Calculations on Sn3SiO5 (P21) with r2SCAN meta-GGA yield a conventional cell volume (Z = 2) of 285.7 Å³ and a volume per atom of 15.87 Å³.
With r2SCAN meta-GGA, we obtain for tetragonal GeSi3 (No. 115) a conventional cell volume of 82.88 Å³, a number of formula units Z of 1 and a volume per atom of 20.72 Å³.
With PET-OMat-S (machine-learned potential), we obtain for MnZrO3 (R-3) a conventional cell volume (hexagonal axes) of 380.2 Å³ and a number of formula units Z of 6.
Calculations on V2Al2Zn (P-1) with r2SCAN meta-GGA yield a conventional cell volume of 70.96 Å³ and a number of formula units Z of 1.
With r2SCAN meta-GGA, we obtain for Mg3Al2Si6O18 (Cccm) a conventional cell volume of 1527 Å³, a number of formula units Z of 4 and a volume per atom of 13.16 Å³.
Calculations on tetragonal Ag3RuHf4 (No. 123) with r²SCAN-L yield a conventional cell volume of 152.0 Å³ and a number of atoms in the cell of 8.
With WC, we obtain for YAgAs (P63/mmc) a conventional cell volume (Z = 2) of 122.8 Å³.
With HSE06 hybrid DFT, we obtain for Mg7Cd (P-6m2) a conventional cell volume of 178.0 Å³, a number of formula units Z of 1 and a volume per atom of 22.25 Å³.
With PET-OMat-S (machine-learned potential), we obtain for orthorhombic Ta3NbSi4 (No. 47) a conventional cell volume of 127.1 Å³, a number of formula units Z of 1 and a volume per atom of 15.89 Å³.
With r²SCAN+rVV10, we obtain for rhombohedral ZnCd4Se5 (No. 160) a conventional cell volume (hexagonal axes, 30 atoms) of 816.0 Å³.
Calculations on tetragonal PbHgAu2Te4 (No. 121) with DFT (PBEsol) yield a conventional cell volume of 533.9 Å³, a number of atoms in the cell of 16 and a volume per atom of 33.37 Å³.
With DFT (PBEsol), we obtain for trigonal selenium (No. 152) (remark: doubtful: it relaxed to a cell whose proportions differ from the given one's by over 8%) a conventional cell volume of 73.37 Å³ and a number of atoms in the cell of 3.